Computed values

[LDA] HfTiTa2O8 [I4/mmm] (remark: another spin order may be lower): total spin moment = 1.74 μB/formula unit
[RPBE] B1 iron monoxide (remark: other calculations of this phase find no net moment): total spin moment = 4.00 μB/formula unit